First-principles data

We ran r2SCAN+SOC on Zr₂AuC (P6₃/mmc) and found that its unit-cell volume is 135.6 Å³ and its number of atoms in the cell is 8.
When MgLa₂TlN (P4/mmm) is calculated with HISS, the unit cell volume is 119.3 Å³, the number of atoms in the cell is 5 and the volume per atom is 23.85 Å³.